Compound	Space group	Method	Remark	Result
AgCu4S4	P-3m1, no. 164	PET-OMat-S (machine-learned potential)	-	Hill-averaged shear modulus GH 14.08 GPa; Hill-averaged Young's modulus 39.88 GPa; second-order elastic constant C11 135.4 GPa; second-order elastic constant C12 91.76 GPa; second-order elastic constant C13 43.91 GPa; second-order elastic constant C33 108.4 GPa
CaSnZnSb2	Cmc21	PET-MAD-S 1.6 (machine-learned potential)	doubtful: it relaxed to a cell whose proportions differ from the given one's by over 8%	Hill-averaged shear modulus GH 18.71 GPa; Hill-averaged Young's modulus 48.48 GPa; Poisson's ratio νH in the Hill approximation 0.296; longitudinal sound speed in the polycrystalline material 3.408 km/s; shear sound speed (polycrystalline) 1.835 km/s; Debye temperature derived from elastic moduli 201.0 K